[PET-OMAD-S (machine-learned potential)] ZnO2 [No. 141]: unit cell volume = 142.3 Å³, number of formula units Z = 4
[AM05] alpha-Sr: unit cell volume = 213.6 Å³, number of atoms in the cell = 4, volume per atom = 53.41 Å³